First-principles data

[DFT-r2SCAN] ZnSn4Se2Te3 (R3m): cell volume V (hexagonal axes, Z = 3) = 904.6 Å³, volume per atom = 30.15 Å³
[r2SCAN+D3(BJ)] Ga3AlN4 (P-43m): cell volume V = 88.63 Å³, number of formula units Z = 1